r2SCAN run on TiFe14Ge (Cmmm) finished: total magnetic moment = 34.27 μB/formula unit
PBE run on RbLa(CO₃)₂ (Pmc2₁) finished: magnetic moment = 0.00 μB/formula unit
LDA run on Mn6BGe2 (P-62m) finished: magnetic moment per formula unit = 14.86 μB
r2SCAN run on lithium silver chromium fluoride (Li₃Ag₂CrF₈) (R-3m) (remark: another spin order may be lower) finished: total spin moment = 3.00 μB/formula unit
r2SCAN run on TiCo6Ge6 (P6/mmm) (remark: the magnetic order is undecided) finished: net magnetic moment = 0.00 μB/formula unit
r2SCAN+rVV10 run on mercury gold oxide (HgAu₂O₂) (C2/c) finished: net magnetic moment = 0.00 μB/formula unit
r2SCAN+U run on Rb2KCoF6 (P-1) (remark: the magnetic order is undecided) finished: total spin moment = 0.00 μB/formula unit
r2SCAN+rVV10 run on VBS₃ (R-3) (remark: the magnetic order is undecided) finished: magnetic moment per formula unit = 0.00 μB
PBEsol run on Ta2VC3 (C2/m) finished: net magnetic moment = 0.00 μB per formula unit
r2SCAN run on GaO (Pbca) finished: total spin moment = 0.00 μB per formula unit
r2SCAN run on zinc orthophosphate (Zn₃(PO₄)₂) (P-1) finished: total magnetic moment per formula unit = 0.00 μB
r2SCAN+rVV10 run on sodium hexafluorostannate (Na₂SnF₆) (Fddd) finished: magnetic moment per formula unit = 0.00 μB
AM05 run on Co₄GeSi (P4/mmm) (remark: another spin order may be lower) finished: magnetic moment = 1.16 μB per formula unit
r2SCAN+rVV10 run on BaTiN2 (P21/c) finished: magnetic moment per formula unit = 0.00 μB
PBE+U run on bismuth chromium titanium oxide (BiCrTiO₅) (C2/m) finished: magnetic moment = 0.00 μB per formula unit
r2SCAN+U run on NiGeRuO5 (I4/mmm) finished: total magnetic moment = 0.00 μB per formula unit
HSE06 run on Mn2MoN (R3m) (remark: another spin order may be lower) finished: magnetic moment per formula unit = 5.10 μB
r2SCAN run on rubidium tantalum arsenide (RbTaAs₂) (R-3m) finished: magnetic moment = 0.00 μB/formula unit
r2SCAN run on Cu₂CdGeTe₃S (Cm) finished: magnetic moment = 0.00 μB per formula unit
HSE06+D3 run on Nb₂Mo₃S₈Cl₂ (R3m) finished: magnetic moment = 0.00 μB/formula unit
r2SCAN+rVV10 run on indium gallium phosphide (InGaP₂) (Pmn2₁) finished: magnetic moment = 0.00 μB per formula unit
TM run on CuMoF6 (P63/mmc) (remark: another spin order may be lower) finished: net moment per formula unit = 1.00 μB
r2SCAN run on BaPd₃Sn intermetallic (Imma) finished: magnetic moment = 0.00 μB per formula unit
r2SCAN+rVV10 run on Ba₂NdSbO₆ (R-3) (remark: 4f moments left out) finished: total spin moment = 0.00 μB/formula unit
r2SCAN+D4 run on antimony thiophosphate (SbPS₄) (P-1) finished: total spin moment = 0.00 μB per formula unit
r2SCAN run on Fe₅Pt₃ intermetallic (Cmmm) finished: total magnetic moment = 16.5 μB per formula unit
PBE+U run on CsTlCrO3 (Cmcm) finished: magnetic moment per formula unit = 0.00 μB
OFR2 run on uranium nitride chloride (UNCl) (P4/nmm) (remark: other calculations of this phase find no net moment) finished: net moment per formula unit = 2.00 μB
WC run on NdMnO3 (Pm-3m) (remark: not the ground state) finished: magnetic moment = 6.59 μB/formula unit
r2SCAN run on Mg2RhPdIn2 (P-4m2) finished: net moment = 0.00 μB/formula unit
PBEsol run on La2CrNiO6 (R-3) (remark: another spin order may be lower) finished: net magnetic moment = 4.0 μB/formula unit
r2SCAN+rVV10 run on UB2O6 (C2/c) finished: magnetic moment = 0.00 μB per formula unit